{"formula": "HfSiO4", "sg": "I41/amd", "xc": "OFR2", "unit cell volume (Z = 4) [Å³]": 256.4, "volume per atom [Å³]": 10.68}
{"formula": "t-ZrO2", "xc": "LDA", "unit cell volume (Z = 2) [Å³]": 64.61}
{"formula": "hexagonal ScNb3S6", "sg": "P6_322", "xc": "r2SCAN", "unit cell volume (Z = 2) [Å³]": 379.0, "volume per atom [Å³]": 18.95}
{"formula": "monoclinic La4N2TeSe2", "sg": "C2/m", "xc": "r²SCAN+rVV10", "unit cell volume [Å³]": 509.8, "number of atoms in the cell": 18, "volume per atom [Å³]": 28.32}
{"formula": "orthorhombic TaVO5", "sg": "Pmn2_1", "xc": "SevenNet-0 (machine-learned potential)", "unit cell volume [Å³]": 186.5, "number of formula units Z": 2}
{"formula": "tetragonal KSbO2S", "sg": "P4mm", "xc": "PET-OMat-S (machine-learned potential)", "unit cell volume (Z = 1) [Å³]": 97.61}
{"formula": "In4SiS4", "sg": "Cc", "xc": "SevenNet-l3i5 (machine-learned potential)", "unit cell volume (Z = 4) [Å³]": 971.2, "volume per atom [Å³]": 26.98}
{"formula": "rhombohedral Li5Ba2Zr3N7", "sg": "R3m", "xc": "r2SCAN", "unit cell volume (hexagonal axes, 51 atoms) [Å³]": 628.8}
{"formula": "rhombohedral MgAl2SiO6", "sg": "R-3", "xc": "r2SCAN", "unit cell volume (hexagonal axes) [Å³]": 266.5, "number of formula units Z": 3, "volume per atom [Å³]": 8.884}
{"formula": "tetragonal Co5Al4", "sg": "I4/mmm", "xc": "PBEsol", "unit cell volume (18 atoms) [Å³]": 211.9, "volume per atom [Å³]": 11.77}
{"formula": "cubic Pt4InSn7", "sg": "P-43m", "xc": "PBEsol", "unit cell volume [Å³]": 266.2, "number of atoms in the cell": 12}
{"formula": "C54 TiSi2", "sg": "Fddd", "xc": "MS2", "unit cell volume (Z = 8) [Å³]": 334.3, "volume per atom [Å³]": 13.93}
{"formula": "PtSn", "sg": "Pnma", "xc": "MACE-MPA-0 (machine-learned potential)", "unit cell volume [Å³]": 160.4, "number of formula units Z": 4}
{"formula": "monoclinic Rb3LuBr6", "sg": "P2_1/c", "xc": "r²SCAN+rVV10", "unit cell volume (20 atoms) [Å³]": 743.4}
{"formula": "tetragonal Nb3Mo5", "sg": "P4/mmm", "xc": "HSE06", "unit cell volume (8 atoms) [Å³]": 129.5}
{"formula": "tetragonal KTaP2", "sg": "I-42d", "xc": "r2SCAN", "unit cell volume (Z = 4) [Å³]": 494.1, "volume per atom [Å³]": 30.88}
{"formula": "triclinic Zn3CdHg2S6", "sg": "P1", "xc": "PBEsol", "unit cell volume [Å³]": 263.2, "number of atoms in the cell": 12, "volume per atom [Å³]": 21.93}
{"formula": "alpha-NaOH", "sg": "Cmcm", "xc": "PBE+D3", "unit cell volume [Å³]": 125.0, "number of atoms in the cell": 12}
{"formula": "orthorhombic CuAlTeS", "sg": "I2_12_12_1", "xc": "r2SCAN", "unit cell volume (Z = 4) [Å³]": 361.6}
{"formula": "tetragonal SiBr4", "sg": "I-42m", "xc": "PET-MAD-S 1.6+D3(BJ) (machine-learned potential)", "unit cell volume (Z = 2) [Å³]": 337.0}
{"formula": "orthorhombic BaPtGe3", "sg": "Fmm2", "xc": "MACE-MPA-0 (machine-learned potential)", "unit cell volume (20 atoms) [Å³]": 444.6}
{"formula": "tetragonal ScVNi2Sb2", "sg": "I-42d", "xc": "r2SCAN", "unit cell volume (24 atoms) [Å³]": 429.6}
{"formula": "monoclinic Hg2NiNb2O8", "sg": "C2/c", "xc": "PBE+U", "unit cell volume [Å³]": 677.6, "number of atoms in the cell": 52, "volume per atom [Å³]": 13.03}
{"formula": "orthorhombic Li2AcBSe2S2", "sg": "Fmm2", "xc": "PET-OMat-S+D3(BJ) (machine-learned potential)", "unit cell volume [Å³]": 615.8, "number of atoms in the cell": 32}